Simulation summary

Rb$_5$LuO$_8$ (space group I222, #23) by DD-r²SCANH with spin-orbit coupling → DD-r²SCANH E$_g$(min. direct) − E$_g$(fundamental) 0.02 eV
calcium magnesium silicide (space group P4/nmm, #129) by DD-r²SCANH → DD-r²SCANH E$_g$(min. direct) − E$_g$(fundamental) 0.03 eV
Ga$_2$SrBr$_6$ (space group Pnma, #62) by DD-r²SCANH with spin-orbit coupling → DD-r²SCANH E$_g$(min. direct) − E$_g$(fundamental) 0.00 eV
Cu$_2$Li$_4$S$_3$ (space group Cmcm, #63) by DD-r²SCANH with spin-orbit coupling → DD-r²SCANH E$_g$(min. direct) − E$_g$(fundamental) 0.16 eV
BiLuF$_6$ (space group Pmn2$_1$, #31) by DD-r²SCANH with spin-orbit coupling → DD-r²SCANH E$_g$(min. direct) − E$_g$(fundamental) 0.25 eV
Cu$_3$Cs$_3$P$_2$ (space group R$\bar{3}$m, #166) by DD-r²SCANH with spin-orbit coupling → DD-r²SCANH E$_g$(min. direct) − E$_g$(fundamental) 0.22 eV
TlK$_3$F$_4$ (space group R3m, #160) by DD-r²SCANH with spin-orbit coupling → DD-r²SCANH E$_g$(min. direct) − E$_g$(fundamental) 0.02 eV
AcLaO$_2$Te (space group I4mm, #107) by DD-r²SCANH with spin-orbit coupling → DD-r²SCANH E$_g$(min. direct) − E$_g$(fundamental) 0.10 eV
Cs2SiF6 (space group Fm-3m) by DD-r²SCANH with spin-orbit coupling → DD-r²SCANH E$_g$(min. direct) − E$_g$(fundamental) 0.05 eV
BaHgC$_2$O$_6$ (space group P2$_1$/c, #14) by DD-r²SCANH with spin-orbit coupling → DD-r²SCANH E$_g$(min. direct) − E$_g$(fundamental) 0.24 eV
RaC$_4$O$_4$ (space group I4$_1$/a, #88) by DD-r²SCANH with spin-orbit coupling → DD-r²SCANH E$_g$(min. direct) − E$_g$(fundamental) 0.00 eV
Lu2CI2 (space group R-3m) by DD-r²SCANH with spin-orbit coupling → DD-r²SCANH E$_g$(min. direct) − E$_g$(fundamental) 0.89 eV
Ruddlesden-Popper ZrBa$_2$O$_4$ (space group I4/mmm, #139) by DD-r²SCANH with spin-orbit coupling → DD-r²SCANH E$_g$(min. direct) − E$_g$(fundamental) 0.16 eV
Cs$_2$Se$_2$O$_5$ (space group C2/c, #15) by DD-r²SCANH with spin-orbit coupling → DD-r²SCANH E$_g$(min. direct) − E$_g$(fundamental) 0.02 eV
AlBaBO$_4$ (space group P6$_3$, #173) by DD-r²SCANH with spin-orbit coupling → DD-r²SCANH E$_g$(min. direct) − E$_g$(fundamental) 0.10 eV
sulvanite-type Cu3TaS4 (space group P-43m) by DD-r²SCANH with spin-orbit coupling → DD-r²SCANH E$_g$(min. direct) − E$_g$(fundamental) 0.54 eV
BaSrTi2O6 (space group Pmm2) by DD-r²SCANH with spin-orbit coupling → DD-r²SCANH E$_g$(min. direct) − E$_g$(fundamental) 0.14 eV
lead hydroxide (space group C2/c, #15) by DD-r²SCANH with spin-orbit coupling → DD-r²SCANH E$_g$(min. direct) − E$_g$(fundamental) 0.00 eV
Ca2TiO4 (space group Pnma) by DD-r²SCANH → DD-r²SCANH E$_g$(min. direct) − E$_g$(fundamental) 0.17 eV
BBO (space group P2$_1$2$_1$2$_1$, #19) by DD-r²SCANH with spin-orbit coupling → DD-r²SCANH E$_g$(min. direct) − E$_g$(fundamental) 0.02 eV
dolomite-type SrSn(BO3)2 (space group R-3) by DD-r²SCANH with spin-orbit coupling → DD-r²SCANH E$_g$(min. direct) − E$_g$(fundamental) 0.52 eV
wurtzite aluminum phosphide (space group P6$_3$mc, #186) by DD-r²SCANH → DD-r²SCANH E$_g$(min. direct) − E$_g$(fundamental) 0.63 eV
Li$_4$H$_3$F (space group P3m1, #156) by DD-r²SCANH → DD-r²SCANH E$_g$(min. direct) − E$_g$(fundamental) 0.16 eV
FeOCl-type zirconium nitride chloride by DD-r²SCANH with spin-orbit coupling → DD-r²SCANH E$_g$(min. direct) − E$_g$(fundamental) 0.00 eV